First-principles data

PrFeGe3 [I4mm] / r2SCAN / phonon free energy F_ph(50 K) 28 meV/atom / phonon free energy F_ph(100 K) 24 meV/atom / phonon free energy F_ph(200 K) 3 meV/atom / phonon free energy F_ph(298 K) -29 meV/atom / phonon free energy F_ph(600 K) -169 meV/atom / phonon free energy F_ph(1000 K) -415 meV/atom
Ti3Zn3O [Fd-3m] / r2SCAN / phonon free energy F_ph(50 K) 43 meV/atom / phonon free energy F_ph(100 K) 41 meV/atom / phonon free energy F_ph(200 K) 28 meV/atom / phonon free energy F_ph(298 K) 5 meV/atom / phonon free energy F_ph(600 K) -105 meV/atom / phonon free energy F_ph(1000 K) -310 meV/atom
SmRhO3 [Pnma] / r2SCAN / phonon free energy F_ph(50 K) 63 meV/atom / phonon free energy F_ph(100 K) 61 meV/atom / phonon free energy F_ph(200 K) 52 meV/atom / phonon free energy F_ph(298 K) 34 meV/atom / phonon free energy F_ph(600 K) -55 meV/atom / phonon free energy F_ph(1000 K) -229 meV/atom
Ta8W [I4/mmm] / r2SCAN / phonon free energy F_ph(50 K) 23 meV/atom / phonon free energy F_ph(100 K) 18 meV/atom / phonon free energy F_ph(200 K) -6 meV/atom / phonon free energy F_ph(298 K) -41 meV/atom / phonon free energy F_ph(600 K) -193 meV/atom / phonon free energy F_ph(1000 K) -454 meV/atom
Ag3VSe4 [P-43m] / r²SCAN+rVV10 / phonon free energy F_ph(50 K) 25 meV/atom / phonon free energy F_ph(100 K) 18 meV/atom / phonon free energy F_ph(200 K) -8 meV/atom / phonon free energy F_ph(298 K) -46 meV/atom / phonon free energy F_ph(600 K) -203 meV/atom / phonon free energy F_ph(1000 K) -472 meV/atom
Rb2NaMnO4 [P2_1/m] / r²SCAN+U / phonon free energy F_ph(50 K) 52 meV/atom / phonon free energy F_ph(100 K) 48 meV/atom / phonon free energy F_ph(200 K) 31 meV/atom / phonon free energy F_ph(298 K) 5 meV/atom / phonon free energy F_ph(600 K) -113 meV/atom / phonon free energy F_ph(1000 K) -325 meV/atom
Ca2As [I4/mmm] / r²SCAN+rVV10 / phonon free energy F_ph(50 K) 27 meV/atom / phonon free energy F_ph(100 K) 22 meV/atom / phonon free energy F_ph(200 K) 1 meV/atom / phonon free energy F_ph(298 K) -31 meV/atom / phonon free energy F_ph(600 K) -174 meV/atom / phonon free energy F_ph(1000 K) -423 meV/atom
SmPS4 [I4_1/acd] / r2SCAN / phonon free energy F_ph(50 K) 46 meV/atom / phonon free energy F_ph(100 K) 43 meV/atom / phonon free energy F_ph(200 K) 27 meV/atom / phonon free energy F_ph(298 K) 2 meV/atom / phonon free energy F_ph(600 K) -114 meV/atom / phonon free energy F_ph(1000 K) -325 meV/atom
RhIn3 [P4_2/mnm] / r2SCAN / phonon free energy F_ph(50 K) 20 meV/atom / phonon free energy F_ph(100 K) 13 meV/atom / phonon free energy F_ph(200 K) -16 meV/atom / phonon free energy F_ph(298 K) -56 meV/atom / phonon free energy F_ph(600 K) -223 meV/atom / phonon free energy F_ph(1000 K) -505 meV/atom
UB2O6 [C2/c] / r²SCAN+rVV10 / phonon free energy F_ph(50 K) 103 meV/atom / phonon free energy F_ph(100 K) 101 meV/atom / phonon free energy F_ph(200 K) 92 meV/atom / phonon free energy F_ph(298 K) 77 meV/atom / phonon free energy F_ph(600 K) 1 meV/atom / phonon free energy F_ph(1000 K) -149 meV/atom
Ba3Mo2O9 [R-3c] / r2SCAN / phonon free energy F_ph(50 K) 59 meV/atom / phonon free energy F_ph(100 K) 56 meV/atom / phonon free energy F_ph(200 K) 41 meV/atom / phonon free energy F_ph(298 K) 19 meV/atom / phonon free energy F_ph(600 K) -87 meV/atom / phonon free energy F_ph(1000 K) -283 meV/atom
wurtzite-stannite Cu2ZnGeS4 [Pmn21] / r2SCAN / phonon free energy F_ph(50 K) 39 meV/atom / phonon free energy F_ph(100 K) 36 meV/atom / phonon free energy F_ph(200 K) 20 meV/atom / phonon free energy F_ph(298 K) -7 meV/atom / phonon free energy F_ph(600 K) -128 meV/atom / phonon free energy F_ph(1000 K) -348 meV/atom
Cd2Br3F [C2/m] / r²SCAN+rVV10 / phonon free energy F_ph(50 K) 23 meV/atom / phonon free energy F_ph(100 K) 16 meV/atom / phonon free energy F_ph(200 K) -11 meV/atom / phonon free energy F_ph(298 K) -50 meV/atom / phonon free energy F_ph(600 K) -211 meV/atom / phonon free energy F_ph(1000 K) -485 meV/atom
CaZnP [C2/m] / r2SCAN / phonon free energy F_ph(50 K) 34 meV/atom / phonon free energy F_ph(100 K) 31 meV/atom / phonon free energy F_ph(200 K) 15 meV/atom / phonon free energy F_ph(298 K) -12 meV/atom / phonon free energy F_ph(600 K) -137 meV/atom / phonon free energy F_ph(1000 K) -363 meV/atom
CaGaO(BO3) [Ccc2] / r2SCAN / phonon free energy F_ph(50 K) 88 meV/atom / phonon free energy F_ph(100 K) 87 meV/atom / phonon free energy F_ph(200 K) 78 meV/atom / phonon free energy F_ph(298 K) 63 meV/atom / phonon free energy F_ph(600 K) -15 meV/atom / phonon free energy F_ph(1000 K) -170 meV/atom
K2Cu2ThS4 [C2/m] / r2SCAN / phonon free energy F_ph(50 K) 29 meV/atom / phonon free energy F_ph(100 K) 24 meV/atom / phonon free energy F_ph(200 K) 3 meV/atom / phonon free energy F_ph(298 K) -28 meV/atom / phonon free energy F_ph(600 K) -169 meV/atom / phonon free energy F_ph(1000 K) -415 meV/atom